DFT results

When Sc3FeAg (P21/m) is calculated with r2SCAN, the mean atoms-in-molecules (AIM) charge on Sc is 1.30 e, the mean atoms-in-molecules (AIM) charge on Fe is -1.73 e and the mean atoms-in-molecules (AIM) charge on Ag is -2.16 e.
When Ag2NiGaF7 (Imma) is calculated with r²SCAN+U, the mean atoms-in-molecules (AIM) charge on Ag is 0.81 e, the mean atoms-in-molecules (AIM) charge on Ni is 1.52 e, the mean atoms-in-molecules (AIM) charge on Ga is 2.21 e and the mean atoms-in-molecules (AIM) charge on F is -0.76 e.
When MgCu₃Te₄ (No. 215) is calculated with r2SCAN, the mean atoms-in-molecules (AIM) charge on Cu is 0.11 e, the mean atoms-in-molecules (AIM) charge on Mg is 1.62 e and the mean atoms-in-molecules (AIM) charge on Te is -0.49 e.
When FeMn₃Ta₄ (No. 47) is calculated with r2SCAN, the mean atoms-in-molecules (AIM) charge on Ta is 0.76 e, the mean atoms-in-molecules (AIM) charge on Mn is -0.74 e and the mean atoms-in-molecules (AIM) charge on Fe is -0.85 e.
We ran r²SCAN+rVV10 on C4H14N3O12S2Tb (P-1) and found that its mean atoms-in-molecules (AIM) charge on N is 0.89 e, its mean atoms-in-molecules (AIM) charge on H is 0.18 e, its mean atoms-in-molecules (AIM) charge on Tb is 2.29 e, its mean atoms-in-molecules (AIM) charge on C is -0.20 e, its mean atoms-in-molecules (AIM) charge on O is -0.76 e and its mean atoms-in-molecules (AIM) charge on S is 1.25 e.
When Zn₂AgKCl₆ (No. 15) is calculated with r²SCAN+rVV10, the mean atoms-in-molecules (AIM) charge on K is 0.86 e, the mean atoms-in-molecules (AIM) charge on Ag is 0.63 e, the mean atoms-in-molecules (AIM) charge on Zn is 1.18 e and the mean atoms-in-molecules (AIM) charge on Cl is -0.64 e.
When RuMnGe (No. 189) is calculated with r2SCAN, the mean atoms-in-molecules (AIM) charge on Mn is 0.82 e, the mean atoms-in-molecules (AIM) charge on Ru is -0.57 e and the mean atoms-in-molecules (AIM) charge on Ge is -0.24 e.
We ran r2SCAN on OsMg₂LiH₇ (No. 194) and found that its mean atoms-in-molecules (AIM) charge on Li is 0.89 e, its mean atoms-in-molecules (AIM) charge on Mg is 1.69 e, its mean atoms-in-molecules (AIM) charge on Os is -0.46 e and its mean atoms-in-molecules (AIM) charge on H is -0.54 e.